Computed values

[DFT-HSE06] ordered Mg0.75Hg0.25Te(100) [P-43m, No. 215], terminated by half a layer of Mg, with 2 Te beneath, from the bulk band edges: VBM depth below vacuum = 6.73 eV
[r2SCAN+SOC] Na3TlO2 [Pnma], holes: S (900 K, doping 1e+18 cm⁻³) = 773 μV K⁻¹, S (900 K, doping 1e+19 cm⁻³) = 575 μV K⁻¹, S (900 K, doping 1e+20 cm⁻³) = 376 μV K⁻¹, S (900 K, doping 1e+21 cm⁻³) = 177 μV K⁻¹
[DFT-r2SCAN] ScPt2Au [I-4m2]: CIELAB lightness = 77, color coordinate a* = -1, b* (CIELAB color) = -2, chroma in the CIE L*a*b* colour space = 3
[DFT-r2SCAN] V5Fe4Co [P4/mmm, No. 123]: ε2 at 3 eV excluding the intraband (Drude) term = 25, ε2 at 5 eV excluding the intraband (Drude) term = 9.2
[DFT-r2SCAN] Ba3Bi2ZnO9 [P-3m1, No. 164]: average Bader volume of Ba = 22.6 Å³, average Bader volume of Bi = 12.2 Å³, average Bader volume of Zn = 8.5 Å³, average Bader volume of O = 13.5 Å³
[r2SCAN with HSE06 band edges] Hg2ZnS3 [Cmc2_1, No. 36], N incorporated on the S sublattice, Wyckoff site 4a, (x, y, z) = (0, 0.36, 0.85), atomic chemical potentials minimizing the defect formation energy: formation energy in the +2 charge state with the Fermi level at the valence band maximum = 3.29 eV, formation energy in the +1 charge state with the Fermi level at the valence band maximum = 3.57 eV, formation energy in the -1 charge state with the Fermi level at the valence band maximum = 4.46 eV
[r2SCAN+rVV10] Cs3InI4 [Cmmm]: number of electrons in occupied 5p states per Cs atom = 6.0, centroid of the occupied Cs 5p PDOS (E_VBM = 0) = -7.66 eV, number of electrons in occupied 5s states per In atom = 2.0, centroid of the occupied In 5s PDOS (E_VBM = 0) = -2.46 eV, number of electrons in occupied 5p states per In atom = 0.9, number of electrons in occupied 5p states per I atom = 5.6
[DFT-r2SCAN] TiNiRhSn [I-4m2]: number of electrons in occupied 5s states per Sn atom = 1.3, centre of gravity of the occupied Sn 5s states with respect to the Fermi energy = -8.94 eV, number of electrons in occupied 5p states per Sn atom = 3.1, centre of gravity of the occupied Sn 5p states with respect to the Fermi energy = -4.13 eV